Simulation summary

monoclinic CrCl$_{2}$F (space group C2/m) was studied in r2SCAN+rVV10, where its volume of the unit cell (Z = 4) equals 321.9 Å³ and its volume per atom equals 20.12 Å³.